First-principles data

Formula	Symmetry	Method	Volume of the unit cell [Å³]	Number of formula units Z
cubic ScZr3O	Pm-3m, no. 221	MACE-MPA-0 (machine-learned potential)	94.22	1